Formula  Space group  Functional  Result
KLi2As  R-3m  r²SCAN0  volume of the unit cell (hexagonal axes, Z = 3) 278.7 Å³; volume per atom 23.23 Å³
In2SbPo2  P-3m1  r²SCAN+rVV10  conventional cell volume 373.9 Å³; number of atoms in the cell 10; volume per atom 37.39 Å³
Rb2KNi2O4  Cmcm  PBE+U  unit cell volume (36 atoms) 655.6 Å³
SrCaAu2Sb2  Cm  SOGGA11  conventional cell volume 347.6 Å³; number of formula units Z 2